Simulation summary

CLa2N2O4Si [P21/c] / r2SCAN meta-GGA / electron DOS mass m_de: 22 mₑ / effective density of states in the conduction band at room temperature: 2.6e+21 per cm³ / energy offset of the second conduction band from the first: 0.00 eV / m_h*: 2.2 mₑ / hole DOS effective mass: 4.5 mₑ / valence band effective density of states N_v at room temperature: 2.4e+20 per cm³